Computed values

| Crystal | Symmetry | Theory | Remark | Result |
|---|---|---|---|---|
| AlHfMo | No. 38 | r²SCAN | - | unit-cell volume 419.3 Å³; number of formula units Z 8 |
| ReS₈SnW₂ | No. 156 | PBE+D3(BJ) | - | unit-cell volume 221.7 Å³; number of atoms in the cell 12; volume per atom 18.48 Å³ |
| Mn2V3GaS8 | R-3m | HSE | not the ground state | unit-cell volume (hexagonal axes, Z = 3) 807.6 Å³; volume per atom 19.23 Å³ |
| KVBr5Cl | Imm2 | r²SCAN | - | unit-cell volume (Z = 2) 514.6 Å³ |
| NaSc(SeO3)2 | Pnma | AM05 | - | unit-cell volume (40 atoms) 586.8 Å³ |
| O₆Pb₂RuSn | No. 123 | SevenNet-0 (machine-learned potential) | - | unit-cell volume 134.6 Å³; number of formula units Z 1 |
| GaMn₂W | No. 123 | PET-OMat-S (machine-learned potential) | - | unit-cell volume (Z = 1) 51.99 Å³; volume per atom 13.00 Å³ |
| tantalum(IV) selenide | No. 194 | optB88-vdW | - | unit-cell volume 138.7 Å³; number of formula units Z 2 |
| Co₃IrSi₄ | No. 146 | GGA-PBEsol | - | unit-cell volume (hexagonal axes, Z = 3) 271.5 Å³ |
| MgP₂S₆Sn | No. 5 | rev-vdW-DF2 | - | unit-cell volume 454.9 Å³; number of atoms in the cell 20 |
| MoPt2Ag | P4/mmm | r²SCAN | - | unit-cell volume (Z = 1) 62.70 Å³ |
| alpha-ditantalum carbide | - | MACE-MPA-0 (machine-learned potential) | - | unit-cell volume (Z = 1) 41.45 Å³ |
| H₂PdRb₂ | No. 139 | MS2 | - | unit-cell volume 238.4 Å³; number of formula units Z 2 |
| RbCaAs | P4/nmm | r²SCAN+rVV10 | - | unit-cell volume (Z = 2) 206.3 Å³ |
| AlInPt₆ | No. 225 | r²SCAN+D3(BJ) | - | unit-cell volume 487.8 Å³; number of formula units Z 4; volume per atom 15.25 Å³ |
| Ge₃Hg₄Sr | No. 123 | PBEsol+D3(BJ) | - | unit-cell volume 182.2 Å³; number of formula units Z 1; volume per atom 22.78 Å³ |
| Cd₂O₆PbTi | No. 146 | r²SCAN | - | unit-cell volume (hexagonal axes, Z = 3) 386.4 Å³; volume per atom 12.88 Å³ |
| ordered Ga₀.₇₅Al₀.₂₅P₀.₅Sb₀.₅ | No. 160 | r²SCAN | - | unit-cell volume (hexagonal axes) 589.6 Å³; number of atoms in the cell 24; volume per atom 24.57 Å³ |
| BaMnSbSe₄ | No. 49 | r²SCAN | - | unit-cell volume (28 atoms) 914.8 Å³ |
| NbO₈Ti₂V | No. 21 | GGA-PBE | - | unit-cell volume (24 atoms) 288.7 Å³ |
| CNbSiSn | No. 160 | rev-vdW-DF2 | - | unit-cell volume (hexagonal axes, Z = 6) 402.8 Å³; volume per atom 16.78 Å³ |
| LuCo2Ge2 | Fmmm | GGA-PBEsol | - | unit-cell volume (Z = 4) 296.3 Å³ |
| RhPSe | P213 | r²SCAN | - | unit-cell volume (12 atoms) 197.6 Å³ |
| GaMn₂Mo₃N | No. 227 | revTPSS | - | unit-cell volume 1385 Å³; number of formula units Z 16; volume per atom 12.37 Å³ |